According to r2SCAN, ZnTa [No. 67] has an unscreened free-electron (Drude) plasma energy of 5.39 eV, a smallest eigenvalue of the unscreened plasma frequency tensor of 3.88 eV, a lowest plasmon energy of 19.00 eV, a −Re(ε)/Im(ε) at a wavelength of 633 nm of 0.01, a solar-weighted absorptance of an optically thick sample of 39 % and a daylight transmission at 10 nm thickness of 22 %.